Simulation summary

We ran r2SCAN on Sc2Ru5B2Sb (P4/mbm) and found that its interband contribution to ε$_{2}$ at 3 eV is 19 and its interband contribution to ε$_{2}$ at 5 eV is 12. We ran r2SCAN on FeB-type YNi (Pnma, orthorhombic) and found that its interband contribution to ε$_{2}$ at 0.5 eV is 52, its interband contribution to ε$_{2}$ at 0.75 eV is 47, its interband contribution to ε$_{2}$ at 1 eV is 38, its interband contribution to ε$_{2}$ at 1.25 eV is 34, its interband contribution to ε$_{2}$ at 1.5 eV is 27 and its interband contribution to ε$_{2}$ at 2 eV is 21. We ran r2SCAN on SrLa$_{2}$YCo (P4/mmm, tetragonal) and found that its interband contribution to ε$_{2}$ at 0.5 eV is 62, its interband contribution to ε$_{2}$ at 0.75 eV is 42, its interband contribution to ε$_{2}$ at 1 eV is 34, its interband contribution to ε$_{2}$ at 1.25 eV is 25, its interband contribution to ε$_{2}$ at 1.5 eV is 18 and its interband contribution to ε$_{2}$ at 2 eV is 17. We ran r2SCAN on ScAu$_{3}$ (I4/mmm, tetragonal) and found that its interband contribution to ε$_{2}$ at 0.5 eV is 43, its interband contribution to ε$_{2}$ at 0.75 eV is 45, its interband contribution to ε$_{2}$ at 1 eV is 39, its interband contribution to ε$_{2}$ at 1.25 eV is 20, its interband contribution to ε$_{2}$ at 1.5 eV is 14 and its interband contribution to ε$_{2}$ at 2 eV is 11. We ran r²SCAN+rVV10 on SrPt4Bi12 (Im-3) and found that its interband contribution to ε$_{2}$ at 3 eV is 13 and its interband contribution to ε$_{2}$ at 5 eV is 6.2. When RuRhIn$_{2}$ (Fm$\bar{3}$m, cubic) is calculated with r2SCAN, the interband contribution to ε$_{2}$ at 0.5 eV is 16, the interband contribution to ε$_{2}$ at 0.75 eV is 14, the interband contribution to ε$_{2}$ at 1 eV is 13, the interband contribution to ε$_{2}$ at 1.25 eV is 15, the interband contribution to ε$_{2}$ at 1.5 eV is 16 and the interband contribution to ε$_{2}$ at 2 eV is 21. When ScNb$_{2}$Pt$_{9}$ (P4/mmm, tetragonal) is calculated with r2SCAN, the interband contribution to ε$_{2}$ at 0.5 eV is 36, the interband contribution to ε$_{2}$ at 0.75 eV is 22, the interband contribution to ε$_{2}$ at 1 eV is 36, the interband contribution to ε$_{2}$ at 1.25 eV is 35, the interband contribution to ε$_{2}$ at 1.5 eV is 29 and the interband contribution to ε$_{2}$ at 2 eV is 36. We ran r2SCAN on NiIrZn (I4mm) and found that its interband contribution to ε$_{2}$ at 0.5 eV is 91, its interband contribution to ε$_{2}$ at 0.75 eV is 74, its interband contribution to ε$_{2}$ at 1 eV is 49, its interband contribution to ε$_{2}$ at 1.25 eV is 43, its interband contribution to ε$_{2}$ at 1.5 eV is 39 and its interband contribution to ε$_{2}$ at 2 eV is 33. We ran r2SCAN on Sr$_{2}$Ni$_{3}$PdSb$_{4}$ (P$\bar{4}$m2, tetragonal) and found that its interband contribution to ε$_{2}$ at 0.5 eV is 59, its interband contribution to ε$_{2}$ at 0.75 eV is 41, its interband contribution to ε$_{2}$ at 1 eV is 25, its interband contribution to ε$_{2}$ at 1.25 eV is 18, its interband contribution to ε$_{2}$ at 1.5 eV is 12 and its interband contribution to ε$_{2}$ at 2 eV is 7.9. We ran r2SCAN on CoRh$_{4}$Zn$_{2}$Sn (P4/mmm, tetragonal) and found that its interband contribution to ε$_{2}$ at 0.5 eV is 31, its interband contribution to ε$_{2}$ at 0.75 eV is 31, its interband contribution to ε$_{2}$ at 1 eV is 37, its interband contribution to ε$_{2}$ at 1.25 eV is 32, its interband contribution to ε$_{2}$ at 1.5 eV is 27 and its interband contribution to ε$_{2}$ at 2 eV is 25. When Hf$_{4}$Pd$_{2}$In$_{5}$ (P2/m, monoclinic) is calculated with r2SCAN, the interband contribution to ε$_{2}$ at 0.5 eV is 70, the interband contribution to ε$_{2}$ at 0.75 eV is 43, the interband contribution to ε$_{2}$ at 1 eV is 34, the interband contribution to ε$_{2}$ at 1.25 eV is 29, the interband contribution to ε$_{2}$ at 1.5 eV is 30 and the interband contribution to ε$_{2}$ at 2 eV is 23. We ran r2SCAN on Ti$_{2}$WSn (P4/mmm, tetragonal) and found that its interband contribution to ε$_{2}$ at 3 eV is 18 and its interband contribution to ε$_{2}$ at 5 eV is 11. When Ca$_{3}$IrAg (Fmmm, orthorhombic) is calculated with r2SCAN, the interband contribution to ε$_{2}$ at 3 eV is 6.1 and the interband contribution to ε$_{2}$ at 5 eV is 5.1. When FePt2Au (R-3m) is calculated with r2SCAN, the interband contribution to ε$_{2}$ at 0.5 eV is 84, the interband contribution to ε$_{2}$ at 0.75 eV is 62, the interband contribution to ε$_{2}$ at 1 eV is 54, the interband contribution to ε$_{2}$ at 1.25 eV is 39, the interband contribution to ε$_{2}$ at 1.5 eV is 24 and the interband contribution to ε$_{2}$ at 2 eV is 19. When PdAu$_{2}$Zn$_{7}$ (P3m1, trigonal) is calculated with r2SCAN, the interband contribution to ε$_{2}$ at 3 eV is 7.7 and the interband contribution to ε$_{2}$ at 5 eV is 4.3. When BaSr$_{2}$BiN (P4/mmm, tetragonal) is calculated with r²SCAN+rVV10, the interband contribution to ε$_{2}$ at 0.5 eV is 0.98, the interband contribution to ε$_{2}$ at 0.75 eV is 1.0, the interband contribution to ε$_{2}$ at 1 eV is 1.1, the interband contribution to ε$_{2}$ at 1.25 eV is 2.4, the interband contribution to ε$_{2}$ at 1.5 eV is 4.0 and the interband contribution to ε$_{2}$ at 2 eV is 6.1.